According to r²SCAN, La4Ag3Zn (space group P4/mmm) has a volume of the unit cell of 219.4 Å³ and a number of atoms in the cell of 8.
According to r²SCAN, Li6NiN3 (space group Cm) has a volume of the unit cell of 188.0 Å³ and a number of formula units Z of 2.